First-principles data

compound  space group  system  experiment  theory  remark  result
tetragonal manganese dicyanamide  #136  -  -  r2SCAN meta-GGA  -  principal EFG component Vzz at the Mn site 5.53 ×10²¹ V/m²; quadrupole asymmetry parameter for manganese 0.04; absolute value of the nuclear quadrupole coupling constant of manganese 44.1 MHz; highest-frequency Mn NQR line 13.2 MHz; principal EFG component Vzz at the C site -2.57 ×10²¹ V/m²; quadrupole asymmetry parameter for carbon 0.08
3C-silicon carbide  #216  boron replacing silicon (B_Si), optimal growth conditions for forming the defect  -  r2SCAN with HSE06 band edges  -  midgap formation energy 1.92 eV
monoclinic In4AlN2As3  #8  cadmium replacing indium (Cd_In) (next to 4 As), on 1 of 12 sublattice sites  -  r2SCAN meta-GGA  -  substitution energy E_sub 0.58 eV
monoclinic SrCrP2O7  #14  (100) surface plane, Sr termination above O  -  r2SCAN+U  -  m_loc of the uppermost Cr sites 3.03 Bohr magnetons
Ti2Ru3As2  R3m  -  -  r2SCAN meta-GGA  -  mh (∥ ab) 0.36 m0; effective hole mass along the crystallographic c axis 0.87 m0
cubic TiIrZnAl  #216  at a temperature of 600 K  -  r2SCAN meta-GGA  -  third-order anharmonic force in classically sampled thermal configurations as a percent of the harmonic force 20; Γ_4ph as a percentage of Γ_total for heat-carrying phonons 30; off-diagonal contribution to lattice thermal conductivity in percent 9
RbCaF3(110) covered by Gd2O3(110)  -  -  -  r2SCAN+rVV10  -  work of separation per unit area 1.06 J/m2; smallest cross-interface atomic separation 2.23 angstrom; dipole-induced potential shift at the interface -0.91 eV
vertical MoS2/Cu2WS4 heterostructure of monolayers  -  -  -  r2SCAN+rVV10  -  adhesion energy 14.59 meV/Å^2; interface spacing 3.253 angstrom; interface dipole (ID) 0.032 eV
rhombohedral Ti3W3Al2  #155  -  -  BEEF-vdW  doubtful: it includes the strain energy of another functional's geometry  formation energy -0.14 eV per atom
amorphous Sc40O60  -  carbon interstitial (C_i), ⟨…⟩ over sites  -  HSE06 hybrid DFT  this method failed its lab check; a learned potential made the glass  (0/−1) CTL above the VBM 3.46 eV; (0/−1) CTL below the CBM 2.02 eV; (−1/−2) CTL above the VBM 3.74 eV; (−1/−2) CTL below the CBM 1.74 eV; (−2/−3) CTL above the VBM 4.50 eV; (−2/−3) CTL below the CBM 0.98 eV
scandium aluminate perovskite  -  -  -  derived from r2SCAN and from AFQMC on cohesion (with the RPA's size correction)  -  E_coh/V (AFQMC) 0.727 eV/Å³
InP(110) covered by monoclinic Al2O3(100)  -  -  -  r2SCAN+rVV10 with HSE06 band edges  -  valence band step from InP to Al2O3 -2.17 eV; conduction band step from InP to Al2O3 3.09 eV
Na2Ag2SeTe  P-6m2  -  -  DFT (PBEsol)  without LO-TO splitting  ω_max(Γ) 177 cm⁻¹
Sc2O2S  P-3m1  -  Sc2O2S (hexagonal, P63/mmc): formation enthalpy = -1828 kJ/mol (298 K)  LAK  doubtful: it includes the strain energy of another functional's geometry  formation energy -3.35 eV per atom
cubic Zr2MoAu  #225  +3% (001) biaxial strain  -  DFT-LDA  -  softest optical mode frequency at q = 0 (negative if unstable) 124.6 cm⁻¹
ThPtGa  P-62m  -  -  anisotropic Eliashberg theory in r2SCAN  -  r2SCAN superconducting critical temperature from the anisotropic Eliashberg equations 0.0 K
monoclinic HgZnCdSe3  #9  under uniaxial strain of -2% in the [010] direction  -  DFT (PBEsol)  -  softest optical mode frequency at q = 0 (negative if unstable) 26.55 cm⁻¹
triclinic GaBrI2  #2  under 8 GPa pressure  -  rVV10  -  softest optical mode frequency at q = 0 (negative if unstable) 44.25 cm⁻¹
tetragonal MgZr3Bi2  #115  -  -  r2SCAN+rVV10  -  density 8.45 g/cc; E_compound − E_competing phases 144 meV/atom; cohesive energy 4.44 eV per atom; electronic DOS g(EF) 0.75 per eV per atom
Tl2AgRhCl6  Fm-3m  -  -  PET-OMAD-S (machine-learned potential)  -  polycrystalline longitudinal sound velocity 3.045 km/s; polycrystalline shear wave velocity 1.268 km/s; Debye temperature from elastic constants 148.2 K
tetragonal Sc5SnSi2  #140  -  -  r2SCAN meta-GGA  -  closest Sc–Si contact distance 2.75 angstrom; shortest Si–Si distance 2.75 angstrom; closest Sc–Sn contact distance 3.05 angstrom
monoclinic Rb3(O2)F5  #9  -  -  r2SCAN meta-GGA  -  net magnetization 0.00 μB per atom
cubic TaBe2  #227  -  -  r2SCAN meta-GGA  -  mean energy for a set of vacant lattice sites 2.26 eV
tetragonal Ta3NbW2Mo2  #107  -  -  DFT (PBEsol)  -  formation energy -0.13 eV per atom